CaRhAs₂ (P4/nmm)
functional: r²SCAN
ΔE_hull: 70 meV per atom
atomisation energy per atom: 4.18 eV/atom
Fermi-level density of states: 0.51 per eV per atom
bare linear specific-heat coefficient γb: 4.80 mJ/(mol K²)
crystallographic density Dx: 6.05 g/cc